DFT results

* Zn$_{3}$K$_{2}$P$_{2}$Br$_{2}$ [Ima2]: GGA-PBE volume of the unit cell (Z = 4) 1018 Å³, volume per atom 28.27 Å³
* PbCdSeTe [Pmm2]: PBE+D3(BJ) volume of the unit cell 147.8 Å³, number of atoms in the cell 4
* ZnCdS$_{2}$ [P-4m2]: LDA volume of the unit cell 83.86 Å³, number of formula units Z 1, volume per atom 20.96 Å³
* SnIn$_{2}$ZnN$_{4}$ [Pmm2]: GGA-PBEsol volume of the unit cell (Z = 1) 115.9 Å³
* MgPd6Al [P4/mmm]: r²SCAN volume of the unit cell (8 atoms) 118.8 Å³
* Ni$_{4}$Fe$_{2}$GeSi [P4/mmm]: PET-OMat-S (machine-learned potential) volume of the unit cell 91.40 Å³, number of atoms in the cell 8
* FeMn$_{3}$As$_{2}$ [P4mm]: r²SCAN volume of the unit cell (Z = 1) 91.38 Å³
* AgLi$_{3}$Pt$_{2}$H$_{4}$ [C2]: GGA-PBEsol volume of the unit cell (20 atoms) 202.8 Å³
* Mg$_{5}$CaAs$_{4}$ [P-3m1]: LDA volume of the unit cell (Z = 1) 213.1 Å³, volume per atom 21.31 Å³
* BiCa$_{3}$As [Pmmn]: r²SCAN+rVV10 volume of the unit cell (10 atoms) 302.9 Å³, volume per atom 30.29 Å³
* IrRhZnGa [F-43m]: r²SCAN-L volume of the unit cell (16 atoms) 220.0 Å³
* Ag3PS4 [Pmn21]: HSE volume of the unit cell 351.8 Å³, number of formula units Z 2, volume per atom 21.99 Å³
* Au$_{4}$YP$_{2}$F [Pmmn]: r²SCAN+rVV10 volume of the unit cell 601.9 Å³, number of formula units Z 4, volume per atom 18.81 Å³
* C$_{28}$H$_{22}$CuN$_{4}$O$_{6}$ [P-1]: r²SCAN+rVV10 volume of the unit cell (61 atoms) 585.0 Å³
* Al12O17 [P63mc]: r²SCAN volume of the unit cell 621.2 Å³, number of formula units Z 2
* Pt$_{4}$Sr$_{3}$BaTe$_{4}$ [C2/m]: HISS volume of the unit cell 645.2 Å³, number of formula units Z 2
* TiCs$_{2}$As$_{2}$ [Ibam]: r²SCAN+rVV10 volume of the unit cell 733.6 Å³, number of atoms in the cell 20, volume per atom 36.68 Å³
* Mn$_{5}$Si [R32]: optB88-vdW (remark: doubtful: the cell isn't fully relaxed) volume of the unit cell (hexagonal axes) 196.7 Å³, number of formula units Z 3, volume per atom 10.93 Å³
* SnGeO$_{4}$ [I-4m2]: rigid-ion Morse (force field) volume of the unit cell 140.3 Å³, number of formula units Z 2
* Cu$_{7}$TlO$_{4}$ [P2/m]: GGA-PBE volume of the unit cell 181.1 Å³, number of atoms in the cell 12
* Bi$_{2}$InAuAg$_{2}$ [Cmcm]: r²SCAN+rVV10 volume of the unit cell (24 atoms) 581.8 Å³
* Al$_{4}$Rh$_{2}$Ir [Cmmm]: LDA volume of the unit cell (Z = 2) 201.6 Å³
* FeMn$_{5}$Ni$_{6}$ [C2/m]: r²SCAN (remark: doubtful: it relaxed to a cell whose proportions differ from the given one's by over 8%) volume of the unit cell (24 atoms) 297.0 Å³, volume per atom 12.38 Å³
* Ti$_{2}$MgCaO$_{6}$ [R3]: GGA-PBEsol volume of the unit cell (hexagonal axes) 329.9 Å³, number of formula units Z 3, volume per atom 11.00 Å³